crystal  symmetry  method  ρ [g/cm^3]  avg. NN distance r_NN [Å]
rhombohedral KErTe2  R-3m  PBEsol  5.608  3.165